Calculated properties

[r²SCAN] Sc2PTe [P63/mmc]: Fermi-level DOS including spin-orbit effects = 0.50 per eV per atom